Calculated properties

At the r2SCAN with HSE06 band edges level, the Mg vacancy in MgO3Sn (R3c, No. 161) shows a transition level above valence band (-1/-2) of 2.11 eV and a transition level below conduction band (-1/-2) of 2.03 eV. At the HSE06 with spin–orbit coupling level, electron carriers in As2Se3 (C2/m, No. 12) shows a highest power factor over relaxation time (with a coefficient of at least 100 microvolt per K, 600 K) of 19 ×10¹⁰ W/(m K² s) and a highest power factor over relaxation time (with a coefficient of at least 100 microvolt per K, 900 K) of 44 ×10¹⁰ W/(m K² s). According to r2SCAN+U, FeSO4 (Pnma) has an electron mass (along a) of 17 m_e and an electron mass (along c) of 43 m_e. According to r2SCAN shifted to the HSE06 gap, K4MgPu3O12 (Im-3m) has a refractive index at long wavelengths of 2.30, an electronic permittivity of 5.31, a refractive index at 589 nm of 2.75, an onset of direct absorption at 1 per μm of 2.36 eV, a computed onset above band gap of 0.24 eV and an onset of direct absorption at 10 per μm of 2.38 eV. According to r²SCAN, B6Nb2V (P6/mmm, No. 191) has a unscreened plasma energy of free electrons of 6.69 eV, a least unscreened plasma energy over polarisations of 6.14 eV, a lowest plasmon of 23.63 eV, a plasmonic quality −ε1/ε2 at 633 nm of 0.82, a sunlight absorbed by an opaque piece of 29 % and a daylight through a 10 nm film of 28 %. According to r2SCAN+U, with HSE06's ε∞, HfVO4 (C2/m) has a static permittivity of 14. According to r²SCAN, pyrite-type OsTe2 has a density of 11.07 g/cm³, an energy above competing phases of 15 meV/atom and a cohesive energy of 4.35 eV/atom. At the r2SCAN with HSE06 band edges level, the Mg vacancy in Mg2SSe2Zn (Cmc2_1, No. 36) (growth conditions giving the lowest defect formation energy) shows a formation energy with Fermi level at valence band top (charge -2) of 5.27 eV. At the PBE0 level, N on O's site next to N on O's site in alpha-Al2O3 (R-3c) shows a transition level above valence band (+2/+1) of 2.49 eV, a transition level above valence band (+1/0) of 2.72 eV, a transition level above valence band (0/-1) of 3.98 eV and a transition level above valence band (-1/-2) of 4.08 eV. At the r2SCAN+DMFT at 600 K with a fixed double counting, paramagnetic level, TaVMn2Sb2 (P-4m2) (double counting: fixed, bands: r2scan, kelvin: 600) shows a paramagnet's gap by DMFT of 0.0 eV, a paramagnet's largest lasting local moment along one axis by DMFT of 1.19 μB and a largest instantaneous local moment along one axis by DMFT of 2.19 μB. At the r²SCAN level, Ba2Pt4AuAs3 (P-4m2) shows a colour CIELAB (L*) of 76, a colour CIELAB (a*) of -4, a colour CIELAB (b*) of 9 and a colour CIELAB (C*) of 10. At the r2SCAN+rVV10 level, amorphous YZrOx (Y:Zr = 50:50) (remark: a learned potential made the glass) shows a harmonic heat capacity (100 K) of 0.184 J/(g K), a harmonic heat capacity (150 K) of 0.286 J/(g K), a harmonic heat capacity (200 K) of 0.362 J/(g K), a harmonic heat capacity (250 K) of 0.416 J/(g K), a harmonic heat capacity (300 K) of 0.455 J/(g K) and a harmonic heat capacity (400 K) of 0.501 J/(g K). At the PBEsol+DMFT level, CHf2N2Ti2 (Imm2, No. 44) shows a largest lasting moment of a d shell in the paramagnet of 0.169 μB, a largest instantaneous moment of a d shell of 1.545 μB and a mass enhancement of the quasiparticles of 1.123. According to SOGGA11, F6GeLiNa (P312, No. 149) has a mean electron mass of 0.89 m_e. According to r²SCAN, BaGe2O5 (C2/m) has a hole mass (harmonic mean over directions) of 4.402 m_e. According to SevenNet-l3i5 (machine-learned potential), WRu4 (I4/m) has a shear modulus (Hill average) of 85.54 GPa, a Young's modulus (Hill average) of 233.9 GPa, an elastic constant C11 of 384.0 GPa, an elastic constant C12 of 233.8 GPa, an elastic constant C13 of 263.1 GPa and an elastic constant C33 of 351.4 GPa. At the r²SCAN level, SrZnZr2N4 (Cmcm) shows a highest phonon frequency of 778 cm-1, a highest longitudinal phonon frequency at gamma of 778 cm-1, a mean phonon frequency of 323 cm-1, a Debye temperature of the mean phonon frequency of 620 K, a widest phonon gap of 0 cm-1 and a zero point energy of 60.1 meV/atom. According to r²SCAN, BaGaNiZn2 (P4/mmm, No. 123) has an interband ε2 (3 eV) of 13 and an interband ε2 (5 eV) of 6.3. At the r2SCAN+U level, Ba2F10Fe3 (P2_1/c, No. 14) shows an elastic constant (C11) of 75.2 GPa, an elastic constant (C12) of 53.1 GPa, an elastic constant (C13) of 55.3 GPa, an elastic constant (C22) of 107 GPa, an elastic constant (C23) of 60.2 GPa and an elastic constant (C33) of 104 GPa. At the r²SCAN level, Nb4InC3 (P63/mmc) shows an interband ε2 (0.5 eV) of 30, an interband ε2 (0.75 eV) of 21, an interband ε2 (1 eV) of 16, an interband ε2 (1.25 eV) of 21, an interband ε2 (1.5 eV) of 36 and an interband ε2 (2 eV) of 33. At the strained cells' levels (r2SCAN, without spin-orbit coupling) level, I2Zr (P6_3/mmc, No. 194) (temperature: 900, bands: hse06, carriers: holes, doping: 19) shows a holes' deformation potential of 0.5 eV. At the PBEsol+SOC level, FeIrNiAl (Pmmm) shows a net moment of 0.9 μB/atom. At the r²SCAN level, TaNb12Au3 (Pmmm) shows a nearest neighbours (Nb–Nb) of 2.54 Å, a nearest neighbours (Nb–Au) of 2.91 Å and a nearest neighbours (Ta–Nb) of 2.91 Å. At the GGA-PBEsol level, ordered Ga0.75Al0.25As0.75Sb0.25 (R3m, No. 160) shows an elastic constant C44 of 33.21 GPa, a Poisson's ratio (Hill average) of 0.261, a Vickers hardness (empirical estimate) of 5.474 GPa, a longitudinal speed of sound in a polycrystal of 4.734 km/s, a transverse speed of sound in a polycrystal of 2.692 km/s and an elastic Debye temperature of 308.1 K. At the r2SCAN+rVV10 level, Br4I2TeTl2 (I4/m, No. 87) shows an energy above hull of 5 meV/atom, a cohesive energy of 2.38 eV/atom, a density of 5.92 g/cm³ and a formation energy with spin-orbit coupling of -0.548 eV/atom. According to MS-PBEl, B substituting for Si in orthorhombic Ba2SiO4 (Pnma) (1 in 4) has a net spin moment of the cell of 1 μB and a largest spin moment on one atom of 0.512 μB. According to HSE06 with spin–orbit coupling, p-type carriers in GeInS3 (P-31m, No. 162) has a Seebeck coefficient at 900 K (doping 1e+18 per cm³) of 737 μV/K, a Seebeck coefficient at 900 K (doping 1e+19 per cm³) of 539 μV/K, a Seebeck coefficient at 900 K (doping 1e+20 per cm³) of 340 μV/K and a Seebeck coefficient at 900 K (doping 1e+21 per cm³) of 144 μV/K. At the r²SCAN level, Be2GeLa2O7 (P-42_1m, No. 113) (300 K) shows a lattice thermal conductivity of 6.9 W/(m K), an isotopically pure lattice thermal conductivity of 6.9 W/(m K), a lattice thermal conductivity in 100 nm grains of 3.8 W/(m K), a lattice thermal diffusivity of 2.8 mm²/s, an isochoric heat capacity of 2.41 MJ/(m³ K) and a heat capacity weighted anharmonic linewidth percent of frequency of 2.0. At the r2SCAN+rVV10 level, Cl6Cs5Cu3I2 (Cmcm, No. 63) shows an electrons per atom (filled shells, Cs 5p) of 6.0, a band centre from the valence band top (filled shells, Cs 5p) of -8.41 eV, an electrons per atom (filled shells, Cu 3d) of 9.9, a band centre from the valence band top (filled shells, Cu 3d) of -0.93 eV, an electrons per atom (filled shells, I 5p) of 5.5 and a band centre from the valence band top (filled shells, I 5p) of -3.19 eV. According to r2SCAN+U, GaMoO5Zn2 (P3m1, No. 156) has a net moment of 0.0 μB/atom. According to r2SCAN+rVV10, hexagonal MoP (10-10) deposited on cubic Ca3SnO (100) (remark: this method failed a lab check: work of separation) has a work of separation of 1.39 J/m². At the GGA-PBEsol level, LuSe8V2Y (I-4, No. 82) (+1.5% biaxial (001) strain at constant perpendicular cell length) shows a lowest optical phonon at the zone centre (negative if imaginary) of 37.53 cm⁻¹.